KLiGeF6 (space group P312) was studied in PBEsol, where its static dielectric constant equals 5.1.
Within r2SCAN, rhombohedral ordered SrS0.25Se0.75 (space group R-3m) is found to have a static dielectric constant of 10.5.
Within r2SCAN and r2SCAN+rVV10, orthorhombic LaTe3Y (space group Cmcm) is found to have a static dielectric constant of 18.9.
monoclinic Mg2S2Se3TeZn4 (space group C2) was studied in PBEsol, where its static dielectric constant equals 9.3.
orthorhombic GeHgSe (space group Pmn2_1) was studied in r2SCAN and r2SCAN+rVV10, where its static dielectric constant equals 18.9.
Within r2SCAN, monoclinic NaRbS2Zn (space group C2/c) is found to have a static dielectric constant of 9.4.
dolomite-type B2BaO6Sn was studied in r2SCANh, where its static dielectric constant equals 9.9. In the lab, it shows a static permittivity of 8.5 (ceramic, commercial LTCC product).
Within r2SCAN and r2SCAN+rVV10, trigonal AsGeTe3 (space group P-31m) is found to have a static dielectric constant of 70.1.
tetragonal MnO2Zn (space group I-42d) was studied in r2SCAN+U and HSE06, where its static dielectric constant equals 8.4.
tetragonal ordered Sr0.75Ba0.25S (space group P4/mmm) was studied in PBEsol, where its static dielectric constant equals 12.9.
Within PBEsol, monoclinic ordered BeZnTe0.5Se1.5 (space group Pm) is found to have a static dielectric constant of 9.4.
CaTi4N6 (space group Cmcm) was studied in r2SCAN, where its static dielectric constant equals 82.5.
tetragonal Cl5Rb2STa (space group I4mm) was studied in PBEsol, where its static dielectric constant equals 8.1.
YAsO3 (space group R3m) was studied in PBEsol, where its static dielectric constant equals 7.4.
Within PBEsol, monoclinic CaCd2Ga2N4 (space group Cm) (lattice fixed to that of CaMg2Ga2N4) (remark: doubtful) is found to have a static dielectric constant of 18.7.
Within r2SCAN, BaY2PdO5 (space group P4/mbm) is found to have a static dielectric constant of 23.3.